| Crystal | Space group | System | Functional | Result |
|---|---|---|---|---|
| rhombohedral CaGdO2 | R-3m, rhombohedral | - | r²SCAN | theoretical E_gap 0.00 eV |
| trigonal InMoO4(10-12) | P-3m1, trigonal | outermost layer O, subsurface O, from the bulk band edges | HSE | VBM depth below vacuum 7.43 eV |